DFT results

compound  symmetry  system  functional  Seebeck coefficient α for a doping density of 1e+18/cm³ at 900 K [μV/K]  Seebeck coefficient α for a doping density of 1e+19/cm³ at 900 K [μV/K]  Seebeck coefficient α for a doping density of 1e+20/cm³ at 900 K [μV/K]  Seebeck coefficient α for a doping density of 1e+21/cm³ at 900 K [μV/K]
rock-salt BaS  Fm-3m  holes  r2SCAN with spin–orbit coupling  843  645  448  258